Ta6Au5C4 (space group P63/mmc)
functional: r2SCAN
cell volume: 436.8 Å³
number of formula units Z: 2

CaTiAs2 (space group R-3m)
functional: r2SCAN
volume of the unit cell (hexagonal axes): 253.7 Å³
number of formula units Z: 3
volume per atom: 21.14 Å³

Cd3In (space group R-3m)
functional: LAK
unit-cell volume (hexagonal axes): 305.4 Å³
number of atoms in the cell: 12

CsZnAs (space group C2/m)
functional: PET-OMat-S (machine-learned potential)
unit cell volume (12 atoms): 412.3 Å³
volume per atom: 34.36 Å³